Simulation summary

tetragonal Al₄SnSb₂Te (No. 121)
functional: strained cells' levels (r2SCAN, without spin-orbit coupling)
hole deformation potential Ξh: 1.5 eV

monoclinic AgAuAs₂Te₂ (No. 5)
functional: strained cells' levels (r2SCAN, without spin-orbit coupling)
hole deformation potential Ξh: 2.7 eV